Crystal & Space group & System & Theory & Remark & Result \\
\hline
LuB$_{3}$O$_{6}$ & #72 & - & r2SCAN+rVV10 & - & magnetic moment 0.00 μB/atom \\
CsBe$_{4}$(BO$_{3}$)$_{3}$ & #62 & - & r2SCAN & - & magnetic moment 0.00 μB/atom \\
Cs$_{2}$KRhF$_{6}$ & #225 & - & the Bethe-Salpeter equation (on r2SCAN's bands) & - & BSE binding energy of the lowest singlet exciton 4.504 eV; E(S$_{1}$) − E(T$_{1}$) 598.5 meV \\
(001) rock salt tin monophosphide surface & - & 5.6 Å film & PBE & - & work function 4.57 eV \\
Na$_{2}$CrAs & #63 & - & r2SCAN+rVV10 & - & effective hole mass m$_{h}$* along the direction of largest mass 1.57 m_e; vertical energy spacing from the valence band edge to the next band below 0.39 eV; minimum energy separation to the next conduction band for states near the CBM 0.43 eV; minimum splitting between the top two valence bands near the VBM 0.24 eV \\
LiMg$_{2}$AlO$_{4}$ & #65 & - & r2SCAN & - & crystal density 3.50 g/cm^3; E$_{compound}$ − E$_{competing}$ phases 11 meV per atom; cohesive energy of the solid 5.45 eV per atom \\
TiMnNiSb & #129 & - & r2SCAN+rVV10 & the magnetic order is undecided & magnetic moment 0.54 μB/atom \\
ordered PbTe$_{0.5}$S$_{0.5}$ & #166 & - & r2SCAN+rVV10 & - & V/N 30.0 Å³ per atom \\
BaNb2O4 & Pbcm & - & r2SCAN & - & ΔH$_{f}$ -2.85 eV per atom \\
PbBiVO$_{5}$ & #12 & - & r2SCAN & - & V/N 15.2 Å³ per atom \\
Na$_{2}$Pd$_{4}$GeSb & #31 & - & r2SCAN & - & crystal density 7.30 g/cm^3; E$_{compound}$ − E$_{competing}$ phases 82 meV per atom; cohesive energy of the solid 3.55 eV per atom; DOS(E$_{F}$) 0.32 per eV per atom \\
GeSi2O6 & C2 & - & HSE06 & - & computed energy band gap 6.44 eV \\